DFT results

Compound	Symmetry	System	Functional	Result
BiOCl/Bi2Te2Se heterobilayer	-	-	HSE06 with r2SCAN's spin-orbit shift	theoretical band gap of the top layer 3.51 eV
Na2Zn2O3	P21/c, no. 14	electron transport	r2SCAN+SOC	thermoelectric power (TEP) at 600 K with doping of 1e+18 per cubic centimetre -422 μV K⁻¹; thermoelectric power (TEP) at 600 K with doping of 1e+19 per cubic centimetre -230 μV K⁻¹; thermoelectric power (TEP) at 600 K with doping of 1e+20 per cubic centimetre -81 μV K⁻¹